1. Sn<sub>2</sub>Ru<sub>2</sub>La (I4/mmm, #139): DFT (r2SCAN) hull distance 65 meV/atom, energy of cohesion 5.02 eV atom⁻¹, DOS at E<sub>F</sub> 0.47 per eV per atom, band value of the electronic specific heat coefficient 5.50 mJ/(mol K²), crystal density 8.61 g/cc, SOC-corrected formation energy -0.413 eV atom⁻¹
2. Zn<sub>5</sub>Pd<sub>2</sub>Ti<sub>4</sub> (P2/m, #10): DFT (r2SCAN) hull distance 97 meV/atom, energy of cohesion 3.43 eV atom⁻¹, DOS at E<sub>F</sub> 0.48 per eV per atom, band value of the electronic specific heat coefficient 12.5 mJ/(mol K²), crystal density 7.16 g/cc
3. AlRuCoNb (F-43m, #216): DFT (r2SCAN) hull distance 64 meV/atom, energy of cohesion 5.80 eV atom⁻¹, DOS at E<sub>F</sub> 0.34 per eV per atom, band value of the electronic specific heat coefficient 3.24 mJ/(mol K²), crystal density 8.31 g/cc
4. Fe<sub>2</sub>LaSi (R3m, #160): DFT (r2SCAN) hull distance 145 meV/atom, energy of cohesion 4.74 eV atom⁻¹, DOS at E<sub>F</sub> 0.77 per eV per atom, band value of the electronic specific heat coefficient 7.32 mJ/(mol K²), crystal density 6.05 g/cc
5. HfYbRbF<sub>7</sub> (Cmcm, #63): DFT (r2SCAN) hull distance 2 meV/atom, energy of cohesion 5.44 eV atom⁻¹, DOS at E<sub>F</sub> 0.10 per eV per atom, band value of the electronic specific heat coefficient 2.3 mJ/(mol K²), crystal density 5.69 g/cc, SOC-corrected formation energy -3.901 eV atom⁻¹
6. CuScTe2 (P2/m): r²SCAN+rVV10 hull distance 29 meV/atom, energy of cohesion 4.23 eV atom⁻¹, DOS at E<sub>F</sub> 0.011 per eV per atom, band value of the electronic specific heat coefficient 0.12 mJ/(mol K²), crystal density 5.98 g/cc, SOC-corrected formation energy -0.887 eV atom⁻¹
7. Ni<sub>4</sub>Ti<sub>3</sub> (R-3, #148): DFT (r2SCAN) hull distance 16 meV/atom, energy of cohesion 5.07 eV atom⁻¹, DOS at E<sub>F</sub> 0.67 per eV per atom, band value of the electronic specific heat coefficient 11.06 mJ/(mol K²), crystal density 6.99 g/cc
8. Pd2Cu3Ag (P4/mmm): DFT (r2SCAN) hull distance 34 meV/atom, energy of cohesion 3.86 eV atom⁻¹, DOS at E<sub>F</sub> 0.22 per eV per atom, band value of the electronic specific heat coefficient 3.06 mJ/(mol K²), crystal density 10.42 g/cc
9. Mo<sub>2</sub>WNb (Fm-3m, #225): DFT (r2SCAN) hull distance 0.0 meV/atom, energy of cohesion 6.52 eV atom⁻¹, DOS at E<sub>F</sub> 0.49 per eV per atom, band value of the electronic specific heat coefficient 4.68 mJ/(mol K²), crystal density 12.03 g/cc, SOC-corrected formation energy -0.101 eV atom⁻¹
10. InPt<sub>7</sub>Ca<sub>2</sub>P<sub>3</sub> (I-4m2, #119): DFT (r2SCAN) hull distance 0.0 meV/atom, energy of cohesion 5.30 eV atom⁻¹, DOS at E<sub>F</sub> 0.31 per eV per atom, band value of the electronic specific heat coefficient 9.6 mJ/(mol K²), crystal density 12.31 g/cc, SOC-corrected formation energy -0.918 eV atom⁻¹
11. monoclinic Al<sub>13</sub>Fe<sub>4</sub>: DFT (r2SCAN) hull distance 0.0 meV/atom, energy of cohesion 4.07 eV atom⁻¹, DOS at E<sub>F</sub> 0.21 per eV per atom, band value of the electronic specific heat coefficient 8.3 mJ/(mol K²), crystal density 3.98 g/cc [experimental value: density = 3.847 g/cm³ (monoclinic, single crystal)]
12. Sn<sub>2</sub>CoMg<sub>2</sub> (C2/c, #15): DFT (r2SCAN) hull distance 149 meV/atom, energy of cohesion 2.94 eV atom⁻¹, DOS at E<sub>F</sub> 0.51 per eV per atom, band value of the electronic specific heat coefficient 5.95 mJ/(mol K²), crystal density 5.26 g/cc, SOC-corrected formation energy -0.008 eV atom⁻¹
13. NiTi<sub>6</sub>Te<sub>2</sub> (P-62m, #189): DFT (r2SCAN) hull distance 0.0 meV/atom, energy of cohesion 4.64 eV atom⁻¹, DOS at E<sub>F</sub> 0.69 per eV per atom, band value of the electronic specific heat coefficient 14.67 mJ/(mol K²), crystal density 6.39 g/cc, SOC-corrected formation energy -0.486 eV atom⁻¹
14. MnV<sub>2</sub> (I4/mmm, #139): DFT (r2SCAN) hull distance 13 meV/atom, energy of cohesion 4.33 eV atom⁻¹, DOS at E<sub>F</sub> 0.49 per eV per atom, band value of the electronic specific heat coefficient 3.48 mJ/(mol K²), crystal density 7.02 g/cc
15. NiFe<sub>3</sub>N (Pm-3m, #221): DFT (r2SCAN) hull distance 57 meV/atom, energy of cohesion 4.74 eV atom⁻¹, DOS at E<sub>F</sub> 0.73 per eV per atom, band value of the electronic specific heat coefficient 8.55 mJ/(mol K²), crystal density 7.47 g/cc
16. TaTi<sub>2</sub>Mg (P4/mmm, #123): DFT (r2SCAN) hull distance 116 meV/atom, energy of cohesion 4.65 eV atom⁻¹, DOS at E<sub>F</sub> 1.06 per eV per atom, band value of the electronic specific heat coefficient 10.04 mJ/(mol K²), crystal density 6.68 g/cc, SOC-corrected formation energy 0.110 eV atom⁻¹
17. CoCuS<sub>4</sub> (P2/m, #10): DFT (r2SCAN) hull distance 44 meV/atom, energy of cohesion 3.71 eV atom⁻¹, DOS at E<sub>F</sub> 0.40 per eV per atom, band value of the electronic specific heat coefficient 5.64 mJ/(mol K²), crystal density 4.50 g/cc
18. Sc3Zr13 (Amm2): DFT (r2SCAN) hull distance 85 meV/atom, energy of cohesion 5.31 eV atom⁻¹, DOS at E<sub>F</sub> 1.50 per eV per atom, band value of the electronic specific heat coefficient 56.8 mJ/(mol K²), crystal density 5.84 g/cc
19. HfNpCa<sub>2</sub>N<sub>4</sub> (P2/m, #10): DFT (r2SCAN) hull distance 24 meV/atom, energy of cohesion 5.90 eV atom⁻¹, DOS at E<sub>F</sub> 0.07 per eV per atom, band value of the electronic specific heat coefficient 1.36 mJ/(mol K²), crystal density 8.12 g/cc, SOC-corrected formation energy -1.653 eV atom⁻¹
20. Ca3Mn2AmO8 (P4mm): r²SCAN+U hull distance 52 meV/atom, DOS at E<sub>F</sub> 0.15 per eV per atom, band value of the electronic specific heat coefficient 4.9 mJ/(mol K²), crystal density 5.89 g/cc, SOC-corrected formation energy -2.815 eV atom⁻¹
21. Ni<sub>31</sub>Si<sub>12</sub> (P321, #150): DFT (r2SCAN) hull distance 2 meV/atom, energy of cohesion 5.12 eV atom⁻¹, DOS at E<sub>F</sub> 0.57 per eV per atom, band value of the electronic specific heat coefficient 57.6 mJ/(mol K²), crystal density 7.82 g/cc [experimental value: density = 7.58 g/cm³ (γ, Ni31Si12 type)]
22. Ba4SrAu3 (Cc): DFT (r2SCAN) hull distance 16 meV/atom, energy of cohesion 3.14 eV atom⁻¹, DOS at E<sub>F</sub> 0.65 per eV per atom, band value of the electronic specific heat coefficient 12.24 mJ/(mol K²), crystal density 5.70 g/cc, SOC-corrected formation energy -0.612 eV atom⁻¹
23. B2 MgTl (Pm-3m): DFT (r2SCAN) hull distance 12 meV/atom, energy of cohesion 1.93 eV atom⁻¹, DOS at E<sub>F</sub> 0.34 per eV per atom, band value of the electronic specific heat coefficient 1.62 mJ/(mol K²), crystal density 7.93 g/cc, SOC-corrected formation energy -0.066 eV atom⁻¹ [experimental value: formation enthalpy = -12 kcal/mol, or -0.26 eV/atom (298 K)]
24. Sr2CaSiO (P4/mmm): DFT (r2SCAN) hull distance 60 meV/atom, energy of cohesion 4.14 eV atom⁻¹, DOS at E<sub>F</sub> 0.009 per eV per atom, band value of the electronic specific heat coefficient 0.10 mJ/(mol K²), crystal density 3.60 g/cc